First-principles data

triclinic C<sub>12</sub>H<sub>14</sub>CuF<sub>3</sub>O<sub>2</sub> (space group P-1) | r2SCAN+rVV10 | field gradient Vzz (Cu): -6.84 ×10²¹ V/m² | field gradient's asymmetry (Cu): 0.05 | quadrupole coupling size (Cu): 36.4 MHz | highest NQR line (Cu): 18.2 MHz
Fe3Rh4Zn (space group R-3m) | DFT (r2SCAN) | field gradient Vzz (Zn): 0.39 ×10²¹ V/m² | field gradient's asymmetry (Zn): 0.00 | quadrupole coupling size (Zn): 1.14 MHz | highest NQR line (Zn): 0.342 MHz
orthorhombic Y<sub>3</sub>RhC<sub>4</sub> (space group Immm) | DFT (r2SCAN) | field gradient Vzz (Rh): 2.29 ×10²¹ V/m² | field gradient's asymmetry (Rh): 0.04 | field gradient Vzz (C): -1.81 ×10²¹ V/m² | field gradient's asymmetry (C): 0.96
KNa2P (space group Pmmn) | r2SCAN+rVV10 | field gradient Vzz (K): -0.87 ×10²¹ V/m² | field gradient's asymmetry (K): 0.50 | quadrupole coupling size (K): 1.27 MHz | highest NQR line (K): 0.663 MHz | field gradient Vzz (Na): 2.18 ×10²¹ V/m² | field gradient's asymmetry (Na): 0.13